- titanium iron chloride TiFeCl6 [R3, #146]: rVV10 unit cell volume (hexagonal axes) 553.9 Å³, number of atoms in the cell 24, volume per atom 23.08 Å³
- PtNi3S6 [R32]: PET-OMat-S (machine-learned potential) unit cell volume (hexagonal axes, 60 atoms) 939.9 Å³
- Ca-Ti-Bi compound CaTiBi3 [Pbcm, #57]: r2SCAN+rVV10 unit cell volume 561.8 Å³, number of formula units Z 4
- Mg-La-Ga compound Mg4LaGa3 [P4/mmm, #123]: HISS unit cell volume (8 atoms) 181.4 Å³, volume per atom 22.68 Å³
- nickel gallium selenide NiGaSe2 [P-4m2, #115]: mBEEF unit cell volume (4 atoms) 84.10 Å³
- MgIn4P4Te [R3m, #160]: r2SCAN+rVV10 unit cell volume (hexagonal axes) 804.0 Å³, number of atoms in the cell 30
- Cu2InBTeSe3 [P1, #1]: hybrid DFT (HSE06) unit cell volume (Z = 1) 176.6 Å³
- Au-Tl-Ga compound Au2TlGa3 [Fmm2, #42]: DFT-PBE unit cell volume 497.6 Å³, number of atoms in the cell 24, volume per atom 20.73 Å³
- C6H14AgN4O12 [P-1, #2]: r2SCAN+D3(BJ) unit cell volume (Z = 1) 335.3 Å³
- Fe4Ni2CdGa [P-4m2]: DFT-PBEsol unit cell volume 96.82 Å³, number of atoms in the cell 8
- K2CuBr2Cl2 [Cmmm, #65]: r2SCAN+rVV10 unit cell volume 420.6 Å³, number of formula units Z 2
- LaMg5Ag2 [Immm]: DFT (r2SCAN) unit cell volume 377.1 Å³, number of atoms in the cell 16